Computed values

[r2SCAN+rVV10] SnZrK2Se4 (P2/m, No. 10): conventional cell volume = 222.4 Å³, number of formula units Z = 1
[r²SCAN] antiperovskite Mn4N (Pm-3m, No. 221): cell volume V (5 atoms) = 62.85 Å³
[r²SCAN] CuPd2V (I4/mmm, No. 139): unit cell volume = 110.2 Å³, number of formula units Z = 2, volume per atom = 13.77 Å³
[r²SCAN] Mn17ZrY (P1, No. 1): conventional cell volume (19 atoms) = 301.3 Å³
[PET-MAD-S 1.6 (machine-learned potential)] ordered Mg0.5Hg0.5Te0.75Se0.25 (Fmm2, No. 42): cell volume V (32 atoms) = 1052 Å³
[MACE-MPA-0 (machine-learned potential)] Ni5Au2Rh4 (P-1, No. 2): unit cell volume = 148.8 Å³, number of formula units Z = 1
[SevenNet-0 (machine-learned potential)] GaAlN2 (P3m1): cell volume = 134.0 Å³, number of formula units Z = 3, volume per atom = 11.16 Å³
[r2SCAN+rVV10] Cs3UNp2S6 (C2/m): unit cell volume (24 atoms) = 726.0 Å³
[HSE] WAgNaO4 (P4122, No. 91): conventional cell volume = 402.1 Å³, number of formula units Z = 4, volume per atom = 14.36 Å³
[GGA-PBEsol] Cu3KO2 (R-3m, No. 166): unit cell volume (hexagonal axes, 18 atoms) = 293.3 Å³
[HSE] ZnInGaO4 (Imma): unit cell volume = 324.5 Å³, number of formula units Z = 4
[PET-OMAD-S (machine-learned potential)] Mo4V (Fmmm, No. 69): conventional cell volume = 297.1 Å³, number of atoms in the cell = 20
[r2SCAN+U] NpLiCsCl6 (P-31c, No. 163): unit-cell volume = 621.4 Å³, number of atoms in the cell = 18
[PET-OMAD-S (machine-learned potential)] BiNbO4 (Cmc21): unit cell volume = 330.2 Å³, number of atoms in the cell = 24
[PET-OMat-S (machine-learned potential)] Ni3Si (Pm-3m): unit cell volume (4 atoms) = 42.87 Å³
[PET-OMat-S (machine-learned potential)] Al3NAs2 (Imm2, No. 44): unit cell volume (12 atoms) = 218.4 Å³
[PBE+D3(BJ)] ZrCl4 (P2/c): volume of the unit cell = 272.4 Å³, number of atoms in the cell = 10, volume per atom = 27.24 Å³
[r²SCAN] Al4C2SeS (I-4): unit cell volume = 253.3 Å³, number of formula units Z = 2, volume per atom = 15.83 Å³
[PET-OMAD-S (machine-learned potential)] Ga2In2PSb3 (P4mm, No. 99): cell volume = 198.7 Å³, number of formula units Z = 1, volume per atom = 24.84 Å³
[r2SCAN+rVV10] CuTe (P4/nmm, No. 129): cell volume V = 90.79 Å³, number of formula units Z = 2
[r2SCAN+U] BiMnO3 (C2/c): unit cell volume (40 atoms) = 499.6 Å³, volume per atom = 12.49 Å³
[LDA] Mg2SeS (Pmc21, No. 26): unit cell volume = 192.2 Å³, number of formula units Z = 2
[GGA-PBEsol] GaPTe2 (R-3m, No. 166): unit cell volume (hexagonal axes) = 285.1 Å³, number of formula units Z = 3
[PET-OMat-S (machine-learned potential)] ZrSiC2 (R3m, No. 160): unit cell volume (hexagonal axes) = 162.6 Å³, number of formula units Z = 3